alpha-PbO2-type GeO<sub>2</sub> (Pbcn, orthorhombic), T/K = 600 by r2SCAN -> percentage ratio of third-order to harmonic forces under classical thermal sampling 15, percentage contribution of four-phonon processes to the scattering of heat-carrying phonons 4, percent of lattice heat conduction due to interband phonon tunneling 6
ordered Sr<sub>0.5</sub>Ca<sub>0.5</sub>GaN (P4mm, tetragonal), T/K = 600 by r2SCAN -> percentage ratio of third-order to harmonic forces under classical thermal sampling 26, percentage contribution of four-phonon processes to the scattering of heat-carrying phonons 36, percent of lattice heat conduction due to interband phonon tunneling 16
MnScInS<sub>4</sub> (Imma, orthorhombic), T/K = 600 by r2SCAN -> percentage ratio of third-order to harmonic forces under classical thermal sampling 29, percentage contribution of four-phonon processes to the scattering of heat-carrying phonons 16, percent of lattice heat conduction due to interband phonon tunneling 13
AgP2 (P21/c), at 300 K by r2SCAN -> percentage ratio of third-order to harmonic forces under classical thermal sampling 19, percentage contribution of four-phonon processes to the scattering of heat-carrying phonons 26, percent of lattice heat conduction due to interband phonon tunneling 10
AgInGeTe<sub>4</sub> (I-4, tetragonal), T/K = 600 by r²SCAN+rVV10 -> percentage ratio of third-order to harmonic forces under classical thermal sampling 29, percentage contribution of four-phonon processes to the scattering of heat-carrying phonons 19, percent of lattice heat conduction due to interband phonon tunneling 7
MgCo2V2O8 (C2/m), at 300 K by r²SCAN+U -> percentage ratio of third-order to harmonic forces under classical thermal sampling 15, percentage contribution of four-phonon processes to the scattering of heat-carrying phonons 4, percent of lattice heat conduction due to interband phonon tunneling 5
Ga<sub>7</sub>S<sub>10</sub> (R32, rhombohedral), T/K = 600 by r2SCAN -> percentage ratio of third-order to harmonic forces under classical thermal sampling 24, percentage contribution of four-phonon processes to the scattering of heat-carrying phonons 12, percent of lattice heat conduction due to interband phonon tunneling 9
SrSbF<sub>5</sub> (Pbcm, orthorhombic), T/K = 300 by r2SCAN -> percentage ratio of third-order to harmonic forces under classical thermal sampling 20, percentage contribution of four-phonon processes to the scattering of heat-carrying phonons 18, percent of lattice heat conduction due to interband phonon tunneling 48
clinoenstatite-type MgGeO<sub>3</sub>, T/K = 300 by r2SCAN -> percentage ratio of third-order to harmonic forces under classical thermal sampling 15, percentage contribution of four-phonon processes to the scattering of heat-carrying phonons 3, percent of lattice heat conduction due to interband phonon tunneling 4
Li<sub>3</sub>AlMo<sub>2</sub>O<sub>6</sub>(AsO<sub>4</sub>)<sub>2</sub> (P-1, triclinic), T/K = 300 by r2SCAN -> percentage ratio of third-order to harmonic forces under classical thermal sampling 14, percentage contribution of four-phonon processes to the scattering of heat-carrying phonons 21, percent of lattice heat conduction due to interband phonon tunneling 33
Ba<sub>5</sub>Nd<sub>8</sub>Mn<sub>4</sub>O<sub>21</sub> (I4/m, tetragonal), T/K = 300 by r²SCAN+U -> percentage ratio of third-order to harmonic forces under classical thermal sampling 15, percentage contribution of four-phonon processes to the scattering of heat-carrying phonons 15, percent of lattice heat conduction due to interband phonon tunneling 53
Ba<sub>2</sub>MnNbO<sub>6</sub> (C2/c, monoclinic), T/K = 600 by r²SCAN+U -> percentage ratio of third-order to harmonic forces under classical thermal sampling 21, percentage contribution of four-phonon processes to the scattering of heat-carrying phonons 8, percent of lattice heat conduction due to interband phonon tunneling 23
CsTe<sub>2</sub>O<sub>6</sub> (R-3m, rhombohedral), T/K = 300 by r2SCAN -> percentage ratio of third-order to harmonic forces under classical thermal sampling 15, percentage contribution of four-phonon processes to the scattering of heat-carrying phonons 14, percent of lattice heat conduction due to interband phonon tunneling 15
Zr<sub>3</sub>Ni<sub>4</sub>Bi<sub>4</sub> (I-42m, tetragonal), T/K = 600 by r2SCAN -> percentage ratio of third-order to harmonic forces under classical thermal sampling 19, percentage contribution of four-phonon processes to the scattering of heat-carrying phonons 6, percent of lattice heat conduction due to interband phonon tunneling 5
Mg<sub>6</sub>SnO<sub>8</sub> (Fm-3m, cubic), T/K = 300 by r2SCAN -> percentage ratio of third-order to harmonic forces under classical thermal sampling 14, percentage contribution of four-phonon processes to the scattering of heat-carrying phonons 4, percent of lattice heat conduction due to interband phonon tunneling 6
AgAlTeSe (I212121), at 300 K by r²SCAN+rVV10 -> percentage ratio of third-order to harmonic forces under classical thermal sampling 22, percentage contribution of four-phonon processes to the scattering of heat-carrying phonons 33, percent of lattice heat conduction due to interband phonon tunneling 18
4H-SiC (P63mc), at 600 K by r2SCAN -> percentage ratio of third-order to harmonic forces under classical thermal sampling 14, percentage contribution of four-phonon processes to the scattering of heat-carrying phonons 3, percent of lattice heat conduction due to interband phonon tunneling 0.00
Ti<sub>3</sub>O<sub>5</sub> (C2/m, monoclinic), T/K = 600 by r²SCAN+U -> percentage ratio of third-order to harmonic forces under classical thermal sampling 22, percentage contribution of four-phonon processes to the scattering of heat-carrying phonons 13, percent of lattice heat conduction due to interband phonon tunneling 19
YbPO4 (I41/a), at 600 K by r2SCAN -> percentage ratio of third-order to harmonic forces under classical thermal sampling 18, percentage contribution of four-phonon processes to the scattering of heat-carrying phonons 7, percent of lattice heat conduction due to interband phonon tunneling 11
SrCaZn2F8 (I-4), at 300 K by r2SCAN -> percentage ratio of third-order to harmonic forces under classical thermal sampling 25, percentage contribution of four-phonon processes to the scattering of heat-carrying phonons 20, percent of lattice heat conduction due to interband phonon tunneling 34
WMnSr2O6 (#14), temperature: 300 K by r²SCAN+U -> percentage ratio of third-order to harmonic forces under classical thermal sampling 16, percentage contribution of four-phonon processes to the scattering of heat-carrying phonons 11, percent of lattice heat conduction due to interband phonon tunneling 16
RbCuO2 (Cmcm), at 600 K by r2SCAN -> percentage ratio of third-order to harmonic forces under classical thermal sampling 23, percentage contribution of four-phonon processes to the scattering of heat-carrying phonons 29, percent of lattice heat conduction due to interband phonon tunneling 11
Li2BaBe4O6 (P4/ncc), at 300 K by r2SCAN -> percentage ratio of third-order to harmonic forces under classical thermal sampling 14, percentage contribution of four-phonon processes to the scattering of heat-carrying phonons 7, percent of lattice heat conduction due to interband phonon tunneling 21
delta-Y<sub>2</sub>Si<sub>2</sub>O<sub>7</sub> (Pnma, orthorhombic), T/K = 600 by r2SCAN -> percentage ratio of third-order to harmonic forces under classical thermal sampling 18, percentage contribution of four-phonon processes to the scattering of heat-carrying phonons 7, percent of lattice heat conduction due to interband phonon tunneling 21